At the r2SCAN meta-GGA level, AgAsF6 in P-31c shows an energy above hull of 0.0 meV/atom, a cohesive energy of 3.45 eV/atom and a density of 4.38 g/cm³. At the r2SCAN meta-GGA level, La4Ge3 in I-43d shows an elastic constant (C11) of 102 GPa, an elastic constant (C12) of 26.7 GPa and an elastic constant (C44) of 26.3 GPa. At the r²SCAN+U level, Sr2V3O8(110) in C2/m (O-terminated, with O and SrV beneath) shows a surface energy of 0.72 J/m2. At the BEEF-vdW level, Zr3S3Se2Te in P3m1 (-2.4% biaxial strain in the (0001) plane) shows a density of states within about 0.2 eV of the Fermi level of 0.236 states/eV per atom, an energy relative to the unstrained cell of 11.25 meV/atom and a mean in-plane stress, positive in tension of -2.998 GPa. At the r2SCAN meta-GGA level, a pair made of F in an interstitial position and Si at the In position in cubic In2O3 (remark: the host may rearrange around Si_In–F_i(+1); Si_In–F_i can rearrange into a lower defect; F_i can rearrange into a lower defect) shows a binding energy (positive if they attract) (Si_In(+1) + F_i(0) → Si_In–F_i(+1)) of 0.92 eV. At the r²SCAN+rVV10 level, amorphous Ge34As26Se31Te9 (remark: a learned potential made the glass; this method failed its lab check; its conductivities tend to be low) shows a Allen-Feldman thermal conductivity (100 K) of 0.156 W/(m K), a Allen-Feldman thermal conductivity (150 K) of 0.166 W/(m K), a Allen-Feldman thermal conductivity (200 K) of 0.170 W/(m K), a Allen-Feldman thermal conductivity (250 K) of 0.172 W/(m K), a Allen-Feldman thermal conductivity (400 K) of 0.174 W/(m K) and a Allen-Feldman thermal conductivity (500 K) of 0.175 W/(m K). At the r2SCAN meta-GGA level, the (001) surface of CdHgTe2 in Pnma (6.0 Å film) shows a surface ionization energy of 4.77 eV. According to r²SCAN+rVV10, La4Pt2I3 in P-3m1 has a formation energy of -1.43 eV/atom. At the r²SCAN + spin-orbit coupling level, conduction-band electrons in hexagonal BaBr2 shows a highest power factor over relaxation time (300 K) of 3.2 ×10¹⁰ W/(m K² s), a highest power factor over relaxation time (600 K) of 8.8 ×10¹⁰ W/(m K² s) and a highest power factor over relaxation time (900 K) of 16 ×10¹⁰ W/(m K² s). At the r2SCAN meta-GGA level, Rb2Li2TeSe in Imma shows a lowest optical phonon at the zone centre (negative if imaginary) of 55.11 cm⁻¹, a mean electronic relative permittivity of 3.932 and a long-wavelength refractive index (mean over directions) of 1.983. Experiment gives unstrained ZnSnAs2 (chalcopyrite, I-42d) a band gap of 0.73 eV (at Γ). According to HSE06 hybrid DFT, chalcopyrite ZnSnAs2 in I-42d (+2.4% uniaxial strain along [110]) has a theoretical smallest direct gap of 0.570 eV, an energy relative to the unstrained cell of 4.070 meV/atom and a uniaxial stress, positive in tension of 2.166 GPa. At the r2SCAN meta-GGA level, largely disordered Mg3V on top of amorphous HfO2 (remark: a learned potential made the glass; this method failed its lab check) shows an effective work function of 3.382 eV. According to r2SCAN meta-GGA, LaAuH in P4/nmm has a nearest neighbours (La–H) of 2.44 Å and a nearest neighbours (La–Au) of 3.12 Å. At the r²SCAN with HSE06 band edges level, interstitial Al in MgAl2O4 in Cmcm (at the allowed chemical potentials that minimize its formation energy) (remark: further charges may be stable) shows a formation energy with Fermi level at valence band top (charge +3) of -6.42 eV, a formation energy with Fermi level at valence band top (charge +2) of -1.31 eV and a formation energy with Fermi level at valence band top (charge +1) of 3.58 eV. According to HSE06 hybrid DFT, Rb2NaLiZn2O4 in Cm has a theoretical band gap of 3.30 eV. According to r²SCAN+U, Ag6Cu3F14 in P1 has a nearest neighbours (Cu–F) of 1.87 Å and a nearest neighbours (Ag–F) of 2.13 Å.